We ran PBEsol on a (010)-oriented surface of MgPb₄Se₅ in C2/m (8.4 Å thick film) and found that its calculated bandgap is 0.97 eV. We ran r2SCAN+rVV10 on the BeS(110)/AlInN₂(100) [wurtzite (11-20)] interface and found that its work of separation is 1.02 J/m², its shortest film–substrate distance is 1.57 Å and its interface dipole potential is 1.33 eV. We ran HSE06 on ZnVO(PO₄) in C2/c and found that its largest absolute integrated magnetization in any V atomic sphere is 1.51 μB. When Rb₂SiH₅F in I4mm is calculated with PBEsol, the orientationally averaged effective hole mass (harmonic average) is 1.384 m_e, the Voigt–Reuss–Hill shear modulus is 9.88 GPa, the VRH Young's modulus is 25.24 GPa, the elastic constant C11 is 36.11 GPa and the elastic constant C12 is 12.64 GPa. When CaGeBr₄ in C2/m (constrained to the CaGeCl₄ lattice) is calculated with r2SCAN+rVV10, the lowest zone-centre optic mode frequency (negative when imaginary) is 33.84 cm^-1. When Ag2Zn7 in Cmcm is calculated with r2SCAN, the Re(ε) at 633 nm is -10 and the imaginary part of the dielectric constant at a wavelength of 633 nm is 34. We ran r2SCAN on SrRh₂Si₂ in Fddd and found that its closest Rh–Si contact distance is 2.33 Å and its closest Sr–Si contact distance is 3.23 Å. When CePaAsN₂ in I4mm is calculated with r2SCAN shifted to the HSE06 gap, the calculated E_onset − E_g is 0.14 eV, the absorption threshold for vertical transitions at α = 10 μm⁻¹ is 1.03 eV, the α_direct at λ = 589 nm is 45 per μm and the theoretical maximum power conversion efficiency of a 0.5 μm thick solar cell from direct absorption is 19.9 %. When WRe₃Be₈ in P3m1 is calculated with r2SCAN, the resistivity × MFP, worst axis is 14.8 ×10⁻¹⁶ Ω m². We ran r2SCAN on Sc6RuSn2 in P-62m and found that its bare Drude plasma energy is 1.78 eV, its minimum principal-axis bare plasma energy ħω_p,min is 1.34 eV, its ħω of the lowest plasmon is 14.04 eV, its total solar absorptance of an opaque surface is 49 %, its daylight transmission at 10 nm thickness is 29 % and its hyperbolic bandwidth is 0.00 eV. When ordered Mg₀.₇₅Hg₀.₂₅S in Pmn2₁ is calculated with r2SCAN (remark: signs depend on the cell's orientation), the linear electro-optic coefficient r33 is 2.29 pm/V, the linear electro-optic coefficient r13 is -1.52 pm/V, the linear electro-optic coefficient r51 is -1.35 pm/V, the linear electro-optic coefficient r23 is -1.18 pm/V and the linear electro-optic coefficient r42 is -1.09 pm/V. We ran r2SCAN+rVV10 shifted to the HSE06 gap on SrCaCdBi2 in Cmc21 and found that its refractive index at 589 nm for light polarized along a is 4.63, its refractive index n_b at 589 nm is 4.65 and its refractive index along the c axis at 589 nm is 4.57. We ran r2SCAN+rVV10 on Tl₂CdSnTe₄ in I-42m (at 300 kelvin) and found that its median mean free path of heat carriers is 4.1 nm, its median v_g (heat carriers) is 1.2 km s⁻¹ and its median lifetime of heat-carrying phonons is 4.2 ps. When NiAs-type magnesium telluride in P6₃/mmc is calculated with r2SCAN+rVV10, the elastic constant C11 is 88.2 GPa, the elastic constant C12 is 38.5 GPa, the elastic constant C13 is 27.6 GPa, the elastic constant C33 is 103 GPa and the elastic constant C44 is 21.5 GPa. When LaAg₂Al₄ in Cmmm is calculated with r2SCAN, the closest Ag–Al contact distance is 2.58 Å and the closest La–Ag contact distance is 3.44 Å. When the Au(100)/1L BiOBr junction is calculated with r2SCAN+rVV10 with HSE06 band edges (remark: this method failed a lab check: a barrier's change between two contacts, against spectra), the hole barrier height is 3.31 eV.